Ni₃Ge (space group Fm-3m) was studied in r2SCAN, where its imaginary part of the dielectric constant due to interband transitions at 3 eV equals 8.1 and its imaginary part of the dielectric constant due to interband transitions at 5 eV equals 8.9.

Cu4Zn5Al (space group C2/m) was studied in r2SCAN, where its imaginary part of the dielectric constant due to interband transitions at 0.5 eV equals 102, its imaginary part of the dielectric constant due to interband transitions at 0.75 eV equals 68, its imaginary part of the dielectric constant due to interband transitions at 1 eV equals 39, its imaginary part of the dielectric constant due to interband transitions at 1.25 eV equals 29, its imaginary part of the dielectric constant due to interband transitions at 1.5 eV equals 24 and its imaginary part of the dielectric constant due to interband transitions at 2 eV equals 14.

Within r2SCAN+rVV10, Y₂SeBr₂ (space group R-3m) is found to have an imaginary part of the dielectric constant due to interband transitions at 3 eV of 0.41 and an imaginary part of the dielectric constant due to interband transitions at 5 eV of 1.1.

Within r2SCAN, RhAu2Ga8 (space group C2/m) is found to have an imaginary part of the dielectric constant due to interband transitions at 0.5 eV of 122, an imaginary part of the dielectric constant due to interband transitions at 0.75 eV of 80, an imaginary part of the dielectric constant due to interband transitions at 1 eV of 60, an imaginary part of the dielectric constant due to interband transitions at 1.25 eV of 44, an imaginary part of the dielectric constant due to interband transitions at 1.5 eV of 37 and an imaginary part of the dielectric constant due to interband transitions at 2 eV of 26.

Within r2SCAN, Hf₂CuBi (space group P2₁/m) is found to have an imaginary part of the dielectric constant due to interband transitions at 0.5 eV of 30, an imaginary part of the dielectric constant due to interband transitions at 0.75 eV of 30, an imaginary part of the dielectric constant due to interband transitions at 1 eV of 23, an imaginary part of the dielectric constant due to interband transitions at 1.25 eV of 17, an imaginary part of the dielectric constant due to interband transitions at 1.5 eV of 15 and an imaginary part of the dielectric constant due to interband transitions at 2 eV of 17.

Within r2SCAN, Pt5Cu4Zn (space group P4/mmm) is found to have an imaginary part of the dielectric constant due to interband transitions at 3 eV of 13 and an imaginary part of the dielectric constant due to interband transitions at 5 eV of 5.2.

Within r2SCAN, Sc₅Mg₂Rh₂Cu (space group P4/mbm) is found to have an imaginary part of the dielectric constant due to interband transitions at 0.5 eV of 77, an imaginary part of the dielectric constant due to interband transitions at 0.75 eV of 43, an imaginary part of the dielectric constant due to interband transitions at 1 eV of 35, an imaginary part of the dielectric constant due to interband transitions at 1.25 eV of 26, an imaginary part of the dielectric constant due to interband transitions at 1.5 eV of 20 and an imaginary part of the dielectric constant due to interband transitions at 2 eV of 15.

Pd₂InO₄ (space group I4₁/a) was studied in r2SCAN, where its imaginary part of the dielectric constant due to interband transitions at 3 eV equals 5.3 and its imaginary part of the dielectric constant due to interband transitions at 5 eV equals 4.5.